Simulation summary

Compound, Symmetry, Method, Result
CsPaO₃, No. 221, r²SCAN, volume of the unit cell 86.95 Å³; number of atoms in the cell 5; volume per atom 17.39 Å³
Sn₃GeO₈, No. 21, vdW-DF2, volume of the unit cell (24 atoms) 350.5 Å³